| Compound | Symmetry | System | Functional | Binding energy with respect to the top of the valence band [eV] | XPS chemical shift [eV] | Initial-state core-level shift [eV] | Relaxation contribution to the binding energy shift [eV] |
|---|---|---|---|---|---|---|---|
| orthorhombic ordered Mg₀.₅Zn₀.₅O | Pmc2₁ | O 1s, reference: IrO2, in space group 136 | DFT-r2SCAN | 528.41 | -1.59 | -3.56 | 1.96 |